First-principles data

Cs2Pa3NpO12 (R-3m, No. 166); DFT-r2SCAN; shortest Np–O bond length: 2.01 Å; shortest Pa–O bond length: 2.14 Å; shortest Cs–O bond length: 3.40 Å